* BaGa$_2$O$_4$ in Cmc2$_1$: DFT (r2SCAN) C$_{11}$ 112 GPa, C$_{12}$ 50.9 GPa, C$_{13}$ 36.9 GPa, C$_{22}$ 161 GPa, C$_{23}$ 77.1 GPa, C$_{33}$ 140 GPa
* C14H6AgN7O3 in Cm: r²SCAN+rVV10 C$_{46}$ 1.2 GPa
* Y$_3$Ni$_4$Al$_2$ in C2/m: DFT (r2SCAN) C$_{11}$ 129 GPa, C$_{12}$ 73.8 GPa, C$_{13}$ 75.9 GPa, C$_{22}$ 168 GPa, C$_{23}$ 83.2 GPa, C$_{33}$ 149 GPa
* C$_{18}$H$_{12}$Lu$_2$O$_{14}$ in P$\bar{1}$: r²SCAN+rVV10 C$_{44}$ 10.9 GPa, C$_{55}$ 15.5 GPa, C$_{66}$ 23.2 GPa, C$_{14}$ 6.3 GPa, C$_{15}$ -6.6 GPa, C$_{16}$ -14.3 GPa